## Al3PAs2 (P3m1)
GGA-PBEsol results
lowest ω_opt(Γ) (< 0 if imaginary): 65.27 1/cm
ε_∞ (isotropic average): 9.107
isotropic average of the lattice thermal conductivity tensor at 300 K: 46.49 W m⁻¹ K⁻¹
in-plane (⊥ c) lattice thermal conductivity at 300 K: 50.98 W m⁻¹ K⁻¹
κ_L along the c axis at 300 K: 37.50 W m⁻¹ K⁻¹
average κ_L at 300 K (isotopically pure): 46.49 W m⁻¹ K⁻¹

## NaGaO2 (I-42d)
r2SCAN+D3(BJ) results
lowest ω_opt(Γ) (< 0 if imaginary): 146.6 1/cm
ε_∞ (isotropic average): 2.957
static refractive index n(0) averaged over directions: 1.720
birefringence n_∥ − n_⊥ relative to the optic axis: 0.015

## InGa3Al3Sb7 (R3m)
r²SCAN results
lowest ω_opt(Γ) (< 0 if imaginary): 26.35 1/cm
κ_L along the c axis at 300 K: 10.84 W m⁻¹ K⁻¹

## Sb2S2Se (R-3m), under 1.5 GPa pressure
CHGNet 0.3.0+D3(BJ) (machine-learned potential) results
remark: doubtful: it relaxed to a cell whose proportions differ from the given one's by over 8%
lowest ω_opt(Γ) (< 0 if imaginary): 44.25 1/cm

## La2ScGa2 (Immm)
HSE results
lowest ω_opt(Γ) (< 0 if imaginary): 54.64 1/cm

## ZrTi2GeO8 (I-4), on the lattice of Hf2ZrGeO8
HSE results
lowest ω_opt(Γ) (< 0 if imaginary): 22.85 1/cm

## PbAs2S4 (R-3m)
r2SCAN+rVV10 results
lowest ω_opt(Γ) (< 0 if imaginary): -59.40 1/cm

## Hg4S2SeTe (Cm)
PET-OMAD-S (machine-learned potential) results
lowest ω_opt(Γ) (< 0 if imaginary): -51.26 1/cm

## SnPbAuCl7 (P1)
r²SCAN results
lowest ω_opt(Γ) (< 0 if imaginary): 31.10 1/cm
ε_∞ (isotropic average): 4.201
static refractive index n(0) averaged over directions: 2.050

## CsScS2 (P63/mmc), under 3 GPa pressure
GGA-PBEsol results
lowest ω_opt(Γ) (< 0 if imaginary): 55.68 1/cm
ε_∞ (isotropic average): 6.389
static refractive index n(0) averaged over directions: 2.528
birefringence n_∥ − n_⊥ relative to the optic axis: -0.209

## Ge2TeSe4S2 (C2), uniaxial [010] strain of -1%
rVV10 results
lowest ω_opt(Γ) (< 0 if imaginary): 56.05 1/cm

## KBiO2 (C2/c), biaxially strained by +3% in the (010) plane
GGA-PBEsol results
lowest ω_opt(Γ) (< 0 if imaginary): 67.08 1/cm
ε_∞ (isotropic average): 4.362
static refractive index n(0) averaged over directions: 2.088